DFT results

At the GGA-PBE level, rocksalt SrO (space group Fm-3m) shows a unit cell volume of 139.6 Å³ and a number of atoms in the cell of 8.
At the PET-OMat-S (machine-learned potential) level, LaB<sub>2</sub> (space group I4/mmm) shows a unit cell volume (Z = 2) of 114.4 Å³ and a volume per atom of 19.07 Å³.
At the TM level, MgPb<sub>2</sub>SSe<sub>2</sub> (space group Imm2) shows a unit cell volume of 300.7 Å³ and a number of formula units Z of 2.
At the Stillinger-Weber (force field) level, ZnHgSeTe (space group Pmn2<sub>1</sub>) shows a unit cell volume (8 atoms) of 222.4 Å³.
At the r2SCAN meta-GGA level, Ge<sub>4</sub>Si<sub>7</sub>C (space group P3m1) shows a unit cell volume of 232.0 Å³ and a number of formula units Z of 1.
At the GGA-PBEsol level, CuFe<sub>2</sub>Ti<sub>3</sub> (space group P4/mmm) shows a unit cell volume of 77.53 Å³ and a number of atoms in the cell of 6.
According to GGA-PBE, AgBaLaTeO6 (space group F-43m) has a unit cell volume of 601.2 Å³ and a number of atoms in the cell of 40.
At the MACE-MPA-0 (machine-learned potential) level, SnNiCuAgTe<sub>4</sub> (space group I-4) shows a unit cell volume of 468.5 Å³ and a number of atoms in the cell of 16.
According to GGA-PBEsol, LuMn2Sb2 (space group P-3m1) has a unit cell volume of 110.7 Å³ and a number of formula units Z of 1.
At the GGA-PBEsol level, PtAuZn2Ge2 (space group R3m) shows a unit cell volume (hexagonal axes, 18 atoms) of 322.5 Å³.
At the r2SCAN+U+rVV10 level, WV<sub>2</sub>O<sub>7</sub> (space group P2<sub>1</sub>/c) shows a unit cell volume of 422.8 Å³, a number of formula units Z of 4 and a volume per atom of 10.57 Å³.
At the r2SCAN+rVV10 level, PdTiZr<sub>2</sub>Te<sub>8</sub> (space group Pm) shows a unit cell volume (12 atoms) of 347.8 Å³.
At the r2SCAN+rVV10 level, HfLiNaTe<sub>3</sub> (space group P2<sub>1</sub>/m) shows a unit cell volume (Z = 2) of 335.8 Å³ and a volume per atom of 27.98 Å³.
At the r2SCAN+rVV10 level, PtNbSe<sub>2</sub>Te<sub>2</sub> (space group P-3m1) shows a unit cell volume (6 atoms) of 146.3 Å³.
At the r2SCAN meta-GGA level, La<sub>5</sub>Sb<sub>3</sub> (space group P6<sub>3</sub>/mcm) shows a unit cell volume (16 atoms) of 530.3 Å³.
According to SevenNet-l3i5 (machine-learned potential), AlFe<sub>2</sub>Zr<sub>2</sub> (space group C2/m) has a unit cell volume (Z = 2) of 162.8 Å³.
At the GGA-PBE level, Al7As4Sb3 (space group R3m) shows a unit cell volume (hexagonal axes) of 1106 Å³ and a number of atoms in the cell of 42.
According to CAM-B3LYP+SOC, CdCuAgSiTe<sub>4</sub> (space group I-4) has a unit cell volume (Z = 2) of 485.4 Å³.
At the GGA-PBEsol level, Hg<sub>3</sub>CdZnSTe<sub>4</sub> (space group Cm) shows a unit cell volume (20 atoms) of 620.7 Å³ and a volume per atom of 31.03 Å³.
At the SevenNet-l3i5 (machine-learned potential) level, PdCo<sub>2</sub>Nb<sub>3</sub>Si<sub>3</sub> (space group P3m1) shows a unit cell volume (9 atoms) of 144.0 Å³.
According to GGA-PBEsol, RuZrN<sub>2</sub> (space group P4/mmm) has a unit cell volume of 43.04 Å³ and a number of formula units Z of 1.
At the PET-OMat-S (machine-learned potential) level, Al2AsSb (space group R3m) shows a unit cell volume (hexagonal axes) of 321.6 Å³ and a number of formula units Z of 3.
At the vdW-DF-C09 level, B2 AlNi shows a unit cell volume of 23.79 Å³ and a number of formula units Z of 1.
According to r2SCAN+D3(BJ), Sr<sub>2</sub>TeI<sub>2</sub> (space group R-3m) has a unit cell volume (hexagonal axes, 15 atoms) of 631.6 Å³ and a volume per atom of 42.11 Å³.
At the r2SCAN meta-GGA level, orthorhombic Al2FeU (space group Cmcm) shows a unit cell volume (16 atoms) of 272.0 Å³.
According to r2SCAN meta-GGA, Mo<sub>2</sub>LaTlO<sub>8</sub> (space group I-4) has a unit cell volume of 368.6 Å³ and a number of atoms in the cell of 24.
According to r2SCAN meta-GGA, AlZnGeN<sub>3</sub> (space group P6<sub>1</sub>) has a unit cell volume of 397.8 Å³, a number of atoms in the cell of 36 and a volume per atom of 11.05 Å³.
According to B3LYP, spinel Cr<sub>2</sub>MgO<sub>4</sub> has a unit cell volume of 589.7 Å³, a number of atoms in the cell of 56 and a volume per atom of 10.53 Å³.
At the r2SCAN meta-GGA level, Cu<sub>2</sub>Ni<sub>5</sub>Nb (space group I4/mmm) shows a unit cell volume of 185.4 Å³, a number of formula units Z of 2 and a volume per atom of 11.59 Å³.
At the CHGNet 0.3.0 (machine-learned potential) level, defect chalcopyrite Ga<sub>2</sub>HgS<sub>4</sub> shows a unit cell volume (Z = 2) of 333.9 Å³.
According to MACE-MPA-0 (machine-learned potential), PdP<sub>2</sub> (space group C2/c) has a unit cell volume of 205.2 Å³ and a number of formula units Z of 4.
At the r2SCAN+rVV10 level, CdKCs<sub>2</sub>Cl<sub>5</sub> (space group Ima2) shows a unit cell volume (Z = 4) of 1227 Å³.